| Crystal | Symmetry | Theory | Real part of the dielectric function at 633 nm | Imaginary relative permittivity (2nk) at 633 nm |
|---|---|---|---|---|
| Sc₂IrAg | Fm3̄m | DFT-r2SCAN | -3.2 | 13 |
| SrLa₂Rh₉ | R3̄m | DFT-r2SCAN | -9.9 | 28 |
| BaSrRu₂Ge₂ | P4mm | DFT-r2SCAN | 3.7 | 13 |
| Ti5Rh3 | Im-3m | DFT-r2SCAN | -14 | 24 |